Within r2SCAN meta-GGA, Rh2Sb (Fm-3m) is found to have a magnetic moment of 0.0 μB/atom.
orthorhombic Mn2Pd5Si (#55) (lattice parameters set to Mn2Ni5Si values) was studied in r2SCAN meta-GGA, where its magnetic moment equals 1.2 μB/atom.
Within optB86b-vdW, Bi4SnTe7 (P-3m1) is found to have a magnetic moment of 0.0 μB/atom.
Within r²SCAN+rVV10, CuMn4SbTe3 (Cm) is found to have a magnetic moment of 0.0 μB/atom.